{"formula": "K₆Lu₅VO₁₂", "sg": "P-3m1, trigonal", "xc": "r2SCAN+U", "crystallographic density Dx [g/cm^3]": 6.34, "formation energy ΔEcp relative to the most competing phases [meV atom⁻¹]": 34}
{"formula": "CaSiF₆", "sg": "Fm-3m, cubic", "xc": "r2SCAN", "crystallographic density Dx [g/cm^3]": 2.473, "⟨dNN⟩ [Å]": 1.763, "lattice parameter a [Å]": 7.879, "mean distance d_avg of the 6 nearest atoms from the Si site [Å]": 1.693, "measured": "CaSiF6 (phase not stated): density 2.662 g/cm³ (290.7 K)"}
{"formula": "LiF₅", "sg": "R3m, rhombohedral", "xc": "PBE", "crystallographic density Dx [g/cm^3]": 1.91, "formation energy ΔEcp relative to the most competing phases [meV atom⁻¹]": 9, "atomisation energy per atom [eV/atom]": 2.21}
{"formula": "Na₂BaSe₂", "sg": "P-3m1, trigonal", "xc": "r2SCAN+rVV10", "crystallographic density Dx [g/cm^3]": 3.81, "formation energy ΔEcp relative to the most competing phases [meV atom⁻¹]": 6, "atomisation energy per atom [eV/atom]": 3.68}
{"formula": "LiH", "sg": "P6₃/mmc, hexagonal", "xc": "r2SCAN", "crystallographic density Dx [g/cm^3]": 0.81, "measured": "LiH (Fm-3m): density 0.772 g/cm³ (X-ray density)"}
{"formula": "LaTlIn", "sg": "P6₃/mmc, hexagonal", "case": "no spin", "xc": "r2SCAN", "crystallographic density Dx [g/cm^3]": 8.78, "atomisation energy per atom [eV/atom]": 3.32, "total density of states (TDOS) at EF [per eV per atom]": 0.667}
{"formula": "Ar₄K₂Te", "sg": "P-6m2, hexagonal", "xc": "r2SCAN", "crystallographic density Dx [g/cm^3]": 2.27, "atomisation energy per atom [eV/atom]": 0.93}
{"formula": "VNiGe", "sg": "Pnma", "xc": "PBE", "crystallographic density Dx [g/cm^3]": 7.68, "formation energy ΔEcp relative to the most competing phases [meV atom⁻¹]": -4, "atomisation energy per atom [eV/atom]": 4.96, "total density of states (TDOS) at EF [per eV per atom]": 0.95}